compound & symmetry & case & functional & remark & result \\
\hline
YScO$_{3}$ & #194 & [1$\bar{1}$00] axis strained by +1.6%, remaining dimensions unchanged & DFT-PBE & doubtful & direction-averaged hole mass m$_{h}$ (harmonic mean) 1.415 m0 \\
KAg3Cl4 & Pm-3m & - & PBE+D4 & - & direction-averaged hole mass m$_{h}$ (harmonic mean) 0.842 m0 \\
InBPSb & #160 & (0001) biaxial strain, ε = +1.5% & DFT-PBEsol & - & direction-averaged hole mass m$_{h}$ (harmonic mean) 0.140 m0; VRH shear modulus G 44.81 GPa; aggregate Young's modulus Y (VRH) 110.7 GPa; elastic stiffness constant C$_{11}$ 129.1 GPa; elastic stiffness constant C$_{12}$ 34.03 GPa \\
AlB$_{5}$P$_{6}$ & #8 & +1.6% strain applied along the [100] axis & PBE+D3(BJ) & - & direction-averaged hole mass m$_{h}$ (harmonic mean) 0.304 m0 \\